DFT results

r²SCAN run on Zr₆CoNi (Amm2) finished: 450 nm reflectance = 56 %, 550 nm reflectance = 60 %, 633 nm reflectance = 60 %, 650 nm reflectance = 60 %
mBEEF run on HfSnS4 (I-4) finished: mean atomic volume = 30.8 Å3/atom
r2SCAN with HSE06 band edges run on Ruddlesden-Popper SrLa₂Al₂O₇, Zr_La, at the allowed chemical potentials that minimize its formation energy (remark: further charges may be stable) finished: formation energy (charge +1, Fermi level at VBM) = -2.27 eV
r²SCAN run on Sc3AsTe2 (C2/m) finished: average Sc Bader charge = 1.58 e, average As Bader charge = -1.97 e, average Te Bader charge = -1.38 e
HSE06 run on niobium oxide dibromide (C2) finished: theoretical monolayer bandgap Eg = 1.84 eV
r2SCAN+U+rVV10 run on CeFe₂Cl₈ (C2/m) finished: nearest-neighbour bond length d(Fe–Cl) = 2.17 Å, nearest-neighbour bond length d(Ce–Cl) = 2.67 Å
r2SCAN+rVV10 run on Mn₂NbSe₆ (C2/m) finished: average second-order on-site IFC of Mn atoms = 144 N/m, average second-order on-site IFC of Nb atoms = 99 N/m, average second-order on-site IFC of Se atoms = 105 N/m
HSE06 run on Cs₃Ag(SeO₄)₂ (P-3m1) finished: theoretical minimum direct energy gap = 4.51 eV, theoretical band gap including spin-orbit coupling = 4.37 eV